We ran DFT-r2SCAN on RbAu(IO₃)₄ (C2, monoclinic) and found that its cell volume is 610.9 Å³ and its number of atoms in the cell is 36.

When Fe₂CoPd (Pmmm, orthorhombic) is calculated with DFT-PBEsol, the cell volume (4 atoms) is 48.74 Å³.

When SnGeSe₂ (Pm, monoclinic) is calculated with r2SCAN+rVV10, the cell volume is 408.5 Å³ and the number of formula units Z is 4.

When palladium silicide (Pd₂Si) (I4/mmm, tetragonal) is calculated with DFT (LDA), the cell volume (6 atoms) is 88.31 Å³.

We ran PET-OMat-S (machine-learned potential) on stannite Cu₂HgSnSe₄ and found that its cell volume (Z = 2) is 407.9 Å³.

When Rb₂BrI (P4/mmm, tetragonal) is calculated with DFT-PBEsol, the cell volume is 178.5 Å³, the number of formula units Z is 1 and the volume per atom is 44.61 Å³.

We ran MACE-MPA-0 (machine-learned potential) on InGaNSb (P3m1, trigonal) and found that its cell volume is 89.79 Å³ and its number of formula units Z is 1.

We ran r2SCAN+rVV10 on FrCaI₃ (Pnma, orthorhombic) and found that its cell volume (Z = 4) is 882.0 Å³.

We ran PET-OMat-S+D3(BJ) (machine-learned potential) on InSe (Cm) and found that its cell volume (8 atoms) is 234.4 Å³ and its volume per atom is 29.29 Å³.

When Ba3NbVO8 (R3m) is calculated with DFT-r2SCAN, the cell volume (hexagonal axes, 39 atoms) is 650.9 Å³.

When Zr₃NbMoMnGe₃ (Imm2, orthorhombic) is calculated with DFT-r2SCAN, the cell volume is 645.1 Å³ and the number of atoms in the cell is 36.

When PbS₃O₆ (C2, monoclinic) is calculated with DFT-PBE, the cell volume is 377.2 Å³, the number of atoms in the cell is 20 and the volume per atom is 18.86 Å³.

We ran PBE+D3 on B₂PSb (R3m, rhombohedral) and found that its cell volume (hexagonal axes) is 177.1 Å³, its number of atoms in the cell is 12 and its volume per atom is 14.76 Å³.

We ran DFT-PBEsol on MgWO4 (I41/amd) and found that its cell volume is 304.5 Å³ and its number of formula units Z is 4.

We ran r2SCAN+SOC on Ta₂Zr₄C₃ (P3m1, trigonal) and found that its cell volume is 143.7 Å³ and its number of formula units Z is 1.

When hafnium disulfide (HfS₂) (C2/m, monoclinic) is calculated with r2SCAN+D3(BJ), the cell volume (12 atoms) is 271.3 Å³ and the volume per atom is 22.61 Å³.

When L12 PtPd₃ is calculated with DFT-HSE06, the cell volume (Z = 1) is 59.68 Å³.

When IrCo₃Si₄ (R3, rhombohedral) is calculated with DFT-PBEsol, the cell volume (hexagonal axes) is 271.6 Å³, the number of formula units Z is 3 and the volume per atom is 11.32 Å³.

When Pb₂HfSnO₆ (P4/mmm, tetragonal) is calculated with DFT-PBEsol, the cell volume is 137.4 Å³ and the number of atoms in the cell is 10.

We ran DFT (LDA) on In₃Ga₂Sb₄As (R3m, rhombohedral) and found that its cell volume (hexagonal axes) is 916.0 Å³ and its number of atoms in the cell is 30.

We ran DFT-r2SCAN on Li₃AuH (Pm3̄m, cubic) and found that its cell volume (5 atoms) is 61.10 Å³.

When KNa₅Te₃ (Cmcm, orthorhombic) is calculated with r2SCAN+rVV10, the cell volume (36 atoms) is 1173 Å³ and the volume per atom is 32.58 Å³.

When Y₄C₃ (I4̄3d, cubic) is calculated with DFT-r2SCAN, the cell volume (Z = 4) is 489.2 Å³.

We ran r2SCAN+U on ZnCr₃(SO₄)₆ (R3, rhombohedral) and found that its cell volume (hexagonal axes) is 1273 Å³, its number of atoms in the cell is 102 and its volume per atom is 12.48 Å³.

We ran DFT-PBEsol on Sn2SiC (Pmn21) and found that its cell volume (8 atoms) is 150.0 Å³.

We ran r2SCAN+rVV10 on BaCaCdSb₂ (Cmc2₁, orthorhombic) and found that its cell volume (20 atoms) is 656.6 Å³.

When Ga₂TeSe (R3m, rhombohedral) is calculated with SevenNet-0+D3(BJ) (machine-learned potential), the cell volume (hexagonal axes) is 322.3 Å³ and the number of atoms in the cell is 12.

We ran DFT-PBE on CdAuI₃ (R3, rhombohedral) and found that its cell volume (hexagonal axes, Z = 9) is 3033 Å³.

We ran DFT-PBEsol on TaNb₃As₂P₂ (Cm, monoclinic) and found that its cell volume is 261.2 Å³ and its number of formula units Z is 2.

When imiterite (Ag₂HgS₂) is calculated with DFT-r2SCAN, the cell volume is 207.5 Å³ and the number of atoms in the cell is 10.

When LiCdAs (R3̄m, rhombohedral) is calculated with rev-vdW-DF2, the cell volume (hexagonal axes, 18 atoms) is 394.1 Å³.

We ran DFT-PBEsol on Pt₂Si₃ (P6₃/mmc, hexagonal) and found that its cell volume (Z = 2) is 158.0 Å³.